When Sr4Pd2Ag5 [No. 10] is calculated with DFT-r2SCAN, the orbital-resolved DOS at EF for Sr 4d (eV⁻¹ per Sr atom) is 0.45, the orbital-resolved DOS at EF for Pd 4d (eV⁻¹ per Pd atom) is 0.16 and the orbital-resolved DOS at EF for Ag 4d (eV⁻¹ per Ag atom) is 0.031.
We ran DFT-r2SCAN on Pd6Cu2Zn [Fmmm] and found that its orbital-resolved DOS at EF for Pd 4d (eV⁻¹ per Pd atom) is 0.64, its orbital-resolved DOS at EF for Cu 3d (eV⁻¹ per Cu atom) is 0.29 and its orbital-resolved DOS at EF for Zn 3d (eV⁻¹ per Zn atom) is 0.006.
When Cu3SbTe4 [No. 31] is calculated with r2SCAN+rVV10, the orbital-resolved DOS at EF for Cu 3d (eV⁻¹ per Cu atom) is 0.21, the orbital-resolved DOS at EF for Sb 5s (eV⁻¹ per Sb atom) is 0.24, the orbital-resolved DOS at EF for Sb 5p (eV⁻¹ per Sb atom) is 0.081, the orbital-resolved DOS at EF for Te 5s (eV⁻¹ per Te atom) is 0.011 and the orbital-resolved DOS at EF for Te 5p (eV⁻¹ per Te atom) is 0.49.
When Sr2Mg2Zn [No. 15] is calculated with DFT-r2SCAN, the orbital-resolved DOS at EF for Sr 4d (eV⁻¹ per Sr atom) is 0.99 and the orbital-resolved DOS at EF for Zn 3d (eV⁻¹ per Zn atom) is 0.005.
When HfTi5C5 [No. 12] is calculated with DFT-r2SCAN, the orbital-resolved DOS at EF for Hf 5d (eV⁻¹ per Hf atom) is 0.14, the orbital-resolved DOS at EF for Ti 3d (eV⁻¹ per Ti atom) is 0.58 and the orbital-resolved DOS at EF for C 2p (eV⁻¹ per C atom) is 0.12.
When CaLa2Pd4Ge3 [No. 115] is calculated with DFT-r2SCAN, the orbital-resolved DOS at EF for Ca 3d (eV⁻¹ per Ca atom) is 0.30, the orbital-resolved DOS at EF for La 5d (eV⁻¹ per La atom) is 0.76, the orbital-resolved DOS at EF for La 4f (eV⁻¹ per La atom) is 0.11, the orbital-resolved DOS at EF for Pd 4d (eV⁻¹ per Pd atom) is 0.27, the orbital-resolved DOS at EF for Ge 4s (eV⁻¹ per Ge atom) is 0.034 and the orbital-resolved DOS at EF for Ge 4p (eV⁻¹ per Ge atom) is 0.63.
When Y3CBi [No. 65] is calculated with DFT-r2SCAN, the orbital-resolved DOS at EF for Y 4d (eV⁻¹ per Y atom) is 0.70, the orbital-resolved DOS at EF for C 2p (eV⁻¹ per C atom) is 0.073, the orbital-resolved DOS at EF for Bi 6s (eV⁻¹ per Bi atom) is 0.023 and the orbital-resolved DOS at EF for Bi 6p (eV⁻¹ per Bi atom) is 0.082.
We ran DFT-r2SCAN on Mn7C3 [No. 62] and found that its orbital-resolved DOS at EF for Mn 3d (eV⁻¹ per Mn atom) is 0.61 and its orbital-resolved DOS at EF for C 2p (eV⁻¹ per C atom) is 0.16.
When Sr3Cu2Sn4 [No. 12] is calculated with DFT-r2SCAN, the orbital-resolved DOS at EF for Sr 4d (eV⁻¹ per Sr atom) is 0.47, the orbital-resolved DOS at EF for Cu 3d (eV⁻¹ per Cu atom) is 0.14, the orbital-resolved DOS at EF for Sn 5s (eV⁻¹ per Sn atom) is 0.019 and the orbital-resolved DOS at EF for Sn 5p (eV⁻¹ per Sn atom) is 0.52.
We ran r2SCAN+rVV10 on Sr5In4Bi5 [No. 104] and found that its orbital-resolved DOS at EF for Sr 4d (eV⁻¹ per Sr atom) is 0.31, its orbital-resolved DOS at EF for In 5s (eV⁻¹ per In atom) is 0.082, its orbital-resolved DOS at EF for In 5p (eV⁻¹ per In atom) is 0.22, its orbital-resolved DOS at EF for Bi 6s (eV⁻¹ per Bi atom) is 0.014 and its orbital-resolved DOS at EF for Bi 6p (eV⁻¹ per Bi atom) is 1.14.
We ran DFT-r2SCAN on Ca3NiP2 [Pnma] and found that its orbital-resolved DOS at EF for Ca 3d (eV⁻¹ per Ca atom) is 0.097, its orbital-resolved DOS at EF for Ni 3d (eV⁻¹ per Ni atom) is 0.17 and its orbital-resolved DOS at EF for P 3p (eV⁻¹ per P atom) is 0.060.
We ran r2SCAN+U+rVV10 on Co2RhCl8 [No. 12] and found that its orbital-resolved DOS at EF for Co 3d (eV⁻¹ per Co atom) is 0.14, its orbital-resolved DOS at EF for Rh 4d (eV⁻¹ per Rh atom) is 0.51 and its orbital-resolved DOS at EF for Cl 3p (eV⁻¹ per Cl atom) is 0.16.
We ran DFT-r2SCAN on Ca4Rh7Sn6 [No. 229] and found that its orbital-resolved DOS at EF for Ca 3d (eV⁻¹ per Ca atom) is 0.18, its orbital-resolved DOS at EF for Rh 4d (eV⁻¹ per Rh atom) is 0.31, its orbital-resolved DOS at EF for Sn 5s (eV⁻¹ per Sn atom) is 0.018 and its orbital-resolved DOS at EF for Sn 5p (eV⁻¹ per Sn atom) is 0.38.
We ran r2SCAN+rVV10 on In5I6 [No. 12] and found that its orbital-resolved DOS at EF for In 5s (eV⁻¹ per In atom) is 0.33, its orbital-resolved DOS at EF for In 5p (eV⁻¹ per In atom) is 0.056 and its orbital-resolved DOS at EF for I 5p (eV⁻¹ per I atom) is 0.28.
We ran DFT-r2SCAN on Mg5RhCu [No. 63] and found that its orbital-resolved DOS at EF for Rh 4d (eV⁻¹ per Rh atom) is 0.37 and its orbital-resolved DOS at EF for Cu 3d (eV⁻¹ per Cu atom) is 0.042.
We ran DFT-r2SCAN on Ru2SiB2 [I4/mmm] and found that its orbital-resolved DOS at EF for Ru 4d (eV⁻¹ per Ru atom) is 0.19, its orbital-resolved DOS at EF for Si 3p (eV⁻¹ per Si atom) is 0.17 and its orbital-resolved DOS at EF for B 2p (eV⁻¹ per B atom) is 0.12.
We ran DFT-r2SCAN on Hf3NiPdAuAl3 [No. 174] and found that its orbital-resolved DOS at EF for Hf 5d (eV⁻¹ per Hf atom) is 0.48, its orbital-resolved DOS at EF for Ni 3d (eV⁻¹ per Ni atom) is 0.17, its orbital-resolved DOS at EF for Pd 4d (eV⁻¹ per Pd atom) is 0.14, its orbital-resolved DOS at EF for Au 5d (eV⁻¹ per Au atom) is 0.071 and its orbital-resolved DOS at EF for Al 3p (eV⁻¹ per Al atom) is 0.17.
We ran DFT-r2SCAN on Y2ScAlC [No. 123] and found that its orbital-resolved DOS at EF for Y 4d (eV⁻¹ per Y atom) is 0.18, its orbital-resolved DOS at EF for Sc 3d (eV⁻¹ per Sc atom) is 0.19, its orbital-resolved DOS at EF for Al 3p (eV⁻¹ per Al atom) is 0.15 and its orbital-resolved DOS at EF for C 2p (eV⁻¹ per C atom) is 0.010.
When Mg2Au2Sb [No. 127] is calculated with DFT-r2SCAN, the orbital-resolved DOS at EF for Au 5d (eV⁻¹ per Au atom) is 0.045, the orbital-resolved DOS at EF for Sb 5s (eV⁻¹ per Sb atom) is 0.047 and the orbital-resolved DOS at EF for Sb 5p (eV⁻¹ per Sb atom) is 0.45.
When Zr6IrN4 [No. 63] is calculated with DFT-r2SCAN, the orbital-resolved DOS at EF for Zr 4d (eV⁻¹ per Zr atom) is 0.48, the orbital-resolved DOS at EF for Ir 5d (eV⁻¹ per Ir atom) is 0.46 and the orbital-resolved DOS at EF for N 2p (eV⁻¹ per N atom) is 0.093.
When Ta3W2 [No. 139] is calculated with DFT-r2SCAN, the orbital-resolved DOS at EF for Ta 5d (eV⁻¹ per Ta atom) is 0.65 and the orbital-resolved DOS at EF for W 5d (eV⁻¹ per W atom) is 0.85.
We ran r2SCAN+rVV10 on ZrTeSeS [No. 11] and found that its orbital-resolved DOS at EF for Zr 4d (eV⁻¹ per Zr atom) is 0.055, its orbital-resolved DOS at EF for Te 5s (eV⁻¹ per Te atom) is 0.001, its orbital-resolved DOS at EF for Te 5p (eV⁻¹ per Te atom) is 0.12, its orbital-resolved DOS at EF for Se 4p (eV⁻¹ per Se atom) is 0.025 and its orbital-resolved DOS at EF for S 3p (eV⁻¹ per S atom) is 0.011.
We ran DFT-r2SCAN on La4In [I4/m] and found that its orbital-resolved DOS at EF for La 5d (eV⁻¹ per La atom) is 1.08, its orbital-resolved DOS at EF for La 4f (eV⁻¹ per La atom) is 0.13, its orbital-resolved DOS at EF for In 5s (eV⁻¹ per In atom) is 0.023 and its orbital-resolved DOS at EF for In 5p (eV⁻¹ per In atom) is 0.30.
We ran DFT-r2SCAN on Rb2K4AuO [No. 1] and found that its orbital-resolved DOS at EF for Au 5d (eV⁻¹ per Au atom) is 0.007 and its orbital-resolved DOS at EF for O 2p (eV⁻¹ per O atom) is 0.087.